Computed values

crystal  space group  case  theory  midgap formation energy [eV]
C6H11N3  C2/c, #15  H vacancy defect, site 8f at 0.25 0.42 0.23, in equilibrium with the phases into which the crystal would decompose  r2SCAN+rVV10 with HSE06 band edges  1.34
paralstonite BaC2CaO6  -  La incorporated on the Ca sublattice, in the growth that favours it most  r2SCAN with HSE06 band edges  0.30
Li3O4Sb  P2/c, #13  H interstitial defect, in the growth that favours it most  r2SCAN with HSE06 band edges  0.45
Ba2GeS10Sb4  P42/mbc, #135  Ge vacancy defect, in the growth that favours it most  r2SCAN+rVV10 with HSE06 band edges  0.97